Calculated properties

W6Nb4MoTa in I4/mmm by SG4 -> volume of the unit cell 392.5 Å³, number of atoms in the cell 24
Al4O5 in P-3 by r²SCAN -> volume of the conventional unit cell (Z = 6) 502.7 Å³, volume per atom 9.310 Å³
Lu3Sb2S in P-3m1 by r2SCAN+SOC -> cell volume V (Z = 1) 149.3 Å³
Ti6O2N in P4_2/mnm by GGA-PBEsol -> unit cell volume 215.5 Å³, number of formula units Z 2